Calculated properties

At the r²SCAN level, BaAg$_9$In$_2$ (R$\bar{3}$m) shows a plasma energy of 4.27 eV, an rms Fermi velocity ⟨v_F²⟩^(1/2) of 6.61 ×10⁵ m/s, a bulk resistivity × electron mean free path of 19.8 ×10⁻¹⁶ Ω m², a min. plasma freq. of 4.00 eV, a maximum Drude plasma frequency of 4.77 eV and a product of resistivity and electron mean free path along the most favourable axis of 15.9 ×10⁻¹⁶ Ω m². At the r²SCAN level, Ca$_2$Cu$_3$Ga$_2$ (C2/m) shows a plasma energy of 4.12 eV, an rms Fermi velocity ⟨v_F²⟩^(1/2) of 5.70 ×10⁵ m/s, a bulk resistivity × electron mean free path of 18.3 ×10⁻¹⁶ Ω m², a min. plasma freq. of 2.58 eV, a maximum Drude plasma frequency of 5.50 eV and a product of resistivity and electron mean free path along the most favourable axis of 11.6 ×10⁻¹⁶ Ω m². At the r²SCAN level, Sc$_2$HfRh$_3$Ge$_3$ (Amm2) shows a plasma energy of 3.89 eV, an rms Fermi velocity ⟨v_F²⟩^(1/2) of 4.57 ×10⁵ m/s, a bulk resistivity × electron mean free path of 15.7 ×10⁻¹⁶ Ω m², a min. plasma freq. of 1.84 eV, a maximum Drude plasma frequency of 6.10 eV and a product of resistivity and electron mean free path along the most favourable axis of 6.82 ×10⁻¹⁶ Ω m². According to r²SCAN, FeCoIr (I4mm) has a plasma energy of 6.03 eV, an rms Fermi velocity ⟨v_F²⟩^(1/2) of 5.80 ×10⁵ m/s, a bulk resistivity × electron mean free path of 9.02 ×10⁻¹⁶ Ω m², a min. plasma freq. of 5.41 eV, a maximum Drude plasma frequency of 6.31 eV and a product of resistivity and electron mean free path along the most favourable axis of 7.87 ×10⁻¹⁶ Ω m². At the r²SCAN level, Sr2AgZn3Sn4 (P-4m2) shows a plasma energy of 4.29 eV, an rms Fermi velocity ⟨v_F²⟩^(1/2) of 7.68 ×10⁵ m/s, a bulk resistivity × electron mean free path of 22.7 ×10⁻¹⁶ Ω m², a min. plasma freq. of 2.46 eV, a maximum Drude plasma frequency of 4.96 eV and a product of resistivity and electron mean free path along the most favourable axis of 17.4 ×10⁻¹⁶ Ω m². At the r²SCAN level, SrAgZn (Pnma) shows a plasma energy of 4.46 eV, an rms Fermi velocity ⟨v_F²⟩^(1/2) of 5.86 ×10⁵ m/s, a bulk resistivity × electron mean free path of 15.5 ×10⁻¹⁶ Ω m², a min. plasma freq. of 3.45 eV, a maximum Drude plasma frequency of 5.41 eV and a product of resistivity and electron mean free path along the most favourable axis of 11.0 ×10⁻¹⁶ Ω m². At the r²SCAN level, Y2Pt3P (Fmmm) shows a plasma energy of 2.22 eV, an rms Fermi velocity ⟨v_F²⟩^(1/2) of 3.78 ×10⁵ m/s, a bulk resistivity × electron mean free path of 40.3 ×10⁻¹⁶ Ω m², a min. plasma freq. of 1.79 eV, a maximum Drude plasma frequency of 2.56 eV and a product of resistivity and electron mean free path along the most favourable axis of 30.4 ×10⁻¹⁶ Ω m². At the r²SCAN level, Ba2AuGe3 (Fmmm) shows a plasma energy of 1.46 eV, an rms Fermi velocity ⟨v_F²⟩^(1/2) of 3.95 ×10⁵ m/s, a bulk resistivity × electron mean free path of 104 ×10⁻¹⁶ Ω m², a min. plasma freq. of 1.05 eV, a maximum Drude plasma frequency of 1.88 eV and a product of resistivity and electron mean free path along the most favourable axis of 70.7 ×10⁻¹⁶ Ω m². At the r²SCAN level, ordered Cu$_3$Ga$_{0.5}$Al$_{1.5}$ (P2$_1$/m) shows a plasma energy of 6.61 eV, an rms Fermi velocity ⟨v_F²⟩^(1/2) of 9.76 ×10⁵ m/s, a bulk resistivity × electron mean free path of 11.3 ×10⁻¹⁶ Ω m², a min. plasma freq. of 6.26 eV, a maximum Drude plasma frequency of 7.02 eV and a product of resistivity and electron mean free path along the most favourable axis of 10.1 ×10⁻¹⁶ Ω m². According to r²SCAN, Ti$_6$Sn$_2$P (P$\bar{6}$2m) has a plasma energy of 2.39 eV, an rms Fermi velocity ⟨v_F²⟩^(1/2) of 2.35 ×10⁵ m/s, a bulk resistivity × electron mean free path of 22.7 ×10⁻¹⁶ Ω m², a min. plasma freq. of 1.61 eV, a maximum Drude plasma frequency of 3.45 eV and a product of resistivity and electron mean free path along the most favourable axis of 11.7 ×10⁻¹⁶ Ω m². According to r²SCAN, ScRu2In (P4/mmm) has a plasma energy of 5.08 eV, an rms Fermi velocity ⟨v_F²⟩^(1/2) of 4.39 ×10⁵ m/s, a bulk resistivity × electron mean free path of 9.33 ×10⁻¹⁶ Ω m², a min. plasma freq. of 5.04 eV, a maximum Drude plasma frequency of 5.10 eV and a product of resistivity and electron mean free path along the most favourable axis of 9.15 ×10⁻¹⁶ Ω m². At the r²SCAN level, BaCa4Ge3 (P4/mmm) shows a plasma energy of 1.39 eV, an rms Fermi velocity ⟨v_F²⟩^(1/2) of 2.56 ×10⁵ m/s, a bulk resistivity × electron mean free path of 69.1 ×10⁻¹⁶ Ω m², a min. plasma freq. of 0.88 eV, a maximum Drude plasma frequency of 1.58 eV and a product of resistivity and electron mean free path along the most favourable axis of 53.1 ×10⁻¹⁶ Ω m². At the r²SCAN level, Pt$_8$Ga$_2$Ge (C2/m) shows a plasma energy of 3.54 eV, an rms Fermi velocity ⟨v_F²⟩^(1/2) of 4.23 ×10⁵ m/s, a bulk resistivity × electron mean free path of 18.2 ×10⁻¹⁶ Ω m², a min. plasma freq. of 2.79 eV, a maximum Drude plasma frequency of 3.94 eV and a product of resistivity and electron mean free path along the most favourable axis of 15.3 ×10⁻¹⁶ Ω m². At the r2SCAN+rVV10 level, Pr2Bi (I4/mmm) shows a plasma energy of 2.91 eV, an rms Fermi velocity ⟨v_F²⟩^(1/2) of 3.69 ×10⁵ m/s, a bulk resistivity × electron mean free path of 24.4 ×10⁻¹⁶ Ω m², a min. plasma freq. of 1.88 eV, a maximum Drude plasma frequency of 3.31 eV and a product of resistivity and electron mean free path along the most favourable axis of 19.9 ×10⁻¹⁶ Ω m². At the r²SCAN level, Y$_2$PdAl (P4/mmm) shows a plasma energy of 3.65 eV, an rms Fermi velocity ⟨v_F²⟩^(1/2) of 4.90 ×10⁵ m/s, a bulk resistivity × electron mean free path of 19.3 ×10⁻¹⁶ Ω m², a min. plasma freq. of 3.23 eV, a maximum Drude plasma frequency of 3.85 eV and a product of resistivity and electron mean free path along the most favourable axis of 18.5 ×10⁻¹⁶ Ω m². According to r2SCAN+rVV10, MgIn$_3$Bi (P$\bar{1}$) has a plasma energy of 5.86 eV, an rms Fermi velocity ⟨v_F²⟩^(1/2) of 9.43 ×10⁵ m/s, a bulk resistivity × electron mean free path of 14.2 ×10⁻¹⁶ Ω m², a min. plasma freq. of 4.64 eV, a maximum Drude plasma frequency of 6.50 eV and a product of resistivity and electron mean free path along the most favourable axis of 11.7 ×10⁻¹⁶ Ω m². At the r²SCAN level, ZrAu$_6$Al (C2/m) shows a plasma energy of 4.01 eV, an rms Fermi velocity ⟨v_F²⟩^(1/2) of 6.60 ×10⁵ m/s, a bulk resistivity × electron mean free path of 21.3 ×10⁻¹⁶ Ω m², a min. plasma freq. of 3.20 eV, a maximum Drude plasma frequency of 4.72 eV and a product of resistivity and electron mean free path along the most favourable axis of 15.5 ×10⁻¹⁶ Ω m². At the r²SCAN level, CaCu5-type LaCu$_5$ shows a plasma energy of 5.06 eV, an rms Fermi velocity ⟨v_F²⟩^(1/2) of 4.98 ×10⁵ m/s, a bulk resistivity × electron mean free path of 10.4 ×10⁻¹⁶ Ω m², a min. plasma freq. of 4.08 eV, a maximum Drude plasma frequency of 6.59 eV and a product of resistivity and electron mean free path along the most favourable axis of 6.64 ×10⁻¹⁶ Ω m². According to r²SCAN, Ti$_3$Mo$_3$Sb$_2$ (R32) has a plasma energy of 1.39 eV, an rms Fermi velocity ⟨v_F²⟩^(1/2) of 1.58 ×10⁵ m/s, a bulk resistivity × electron mean free path of 43.3 ×10⁻¹⁶ Ω m², a min. plasma freq. of 1.35 eV, a maximum Drude plasma frequency of 1.49 eV and a product of resistivity and electron mean free path along the most favourable axis of 39.0 ×10⁻¹⁶ Ω m². At the r²SCAN level, RhSn (P6$_3$/mmc) shows a plasma energy of 6.13 eV, an rms Fermi velocity ⟨v_F²⟩^(1/2) of 8.80 ×10⁵ m/s, a bulk resistivity × electron mean free path of 11.9 ×10⁻¹⁶ Ω m², a min. plasma freq. of 4.21 eV, a maximum Drude plasma frequency of 6.90 eV and a product of resistivity and electron mean free path along the most favourable axis of 9.52 ×10⁻¹⁶ Ω m². According to r²SCAN, NdCo₉Si₄ (neodymium cobalt silicide) (I4/mcm) has a plasma energy of 2.29 eV, an rms Fermi velocity ⟨v_F²⟩^(1/2) of 2.66 ×10⁵ m/s, a bulk resistivity × electron mean free path of 29.0 ×10⁻¹⁶ Ω m², a min. plasma freq. of 2.24 eV, a maximum Drude plasma frequency of 2.39 eV and a product of resistivity and electron mean free path along the most favourable axis of 26.9 ×10⁻¹⁶ Ω m². According to r²SCAN, Y3MgCu4 (R-3m) has a plasma energy of 4.09 eV, an rms Fermi velocity ⟨v_F²⟩^(1/2) of 4.53 ×10⁵ m/s, a bulk resistivity × electron mean free path of 14.5 ×10⁻¹⁶ Ω m², a min. plasma freq. of 4.03 eV, a maximum Drude plasma frequency of 4.21 eV and a product of resistivity and electron mean free path along the most favourable axis of 14.2 ×10⁻¹⁶ Ω m². At the r²SCAN level, Nb$_2$BeB (Amm2) shows a plasma energy of 4.65 eV, an rms Fermi velocity ⟨v_F²⟩^(1/2) of 5.00 ×10⁵ m/s, a bulk resistivity × electron mean free path of 12.0 ×10⁻¹⁶ Ω m², a min. plasma freq. of 3.82 eV, a maximum Drude plasma frequency of 5.84 eV and a product of resistivity and electron mean free path along the most favourable axis of 7.81 ×10⁻¹⁶ Ω m². At the r2SCAN+rVV10 level, NbWS4 (Pm) shows a plasma energy of 2.17 eV, an rms Fermi velocity ⟨v_F²⟩^(1/2) of 3.08 ×10⁵ m/s, a bulk resistivity × electron mean free path of 33.2 ×10⁻¹⁶ Ω m², a min. plasma freq. of 0.37 eV, a maximum Drude plasma frequency of 3.02 eV and a product of resistivity and electron mean free path along the most favourable axis of 17.1 ×10⁻¹⁶ Ω m².